{"formula": "Lu3Pd2In3", "sg": "P-62m", "xc": "r²SCAN", "density [g/cm³]": 10.18, "energy above the lowest-energy combination of other phases [meV per atom]": 13, "cohesive energy Ec [eV/atom]": 4.33, "electronic DOS g(EF) [per eV per atom]": 0.50}
{"formula": "V₆ZnSn", "sg": "P4/mmm", "xc": "r²SCAN", "density [g/cm³]": 6.88, "energy above the lowest-energy combination of other phases [meV per atom]": 7, "cohesive energy Ec [eV/atom]": 4.19}
{"formula": "Si₀.₇₆Y₀.₂₄O₁.₈₈ glass", "xc": "r2SCAN+rVV10", "remark": "a learned potential made the glass", "density [g/cm³]": 2.910, "Young's modulus of elasticity [GPa]": 69.236, "mean coordination of the cations": 4.525, "average distance between bonded atoms [Å]": 1.845, "ΔEf [eV/atom]": -3.154}
{"formula": "BiSb₂S₃", "sg": "P3̄m1", "xc": "r2SCAN+rVV10", "density [g/cm³]": 5.74, "energy above the lowest-energy combination of other phases [meV per atom]": 61, "cohesive energy Ec [eV/atom]": 3.16, "electronic DOS g(EF) [per eV per atom]": 0.05}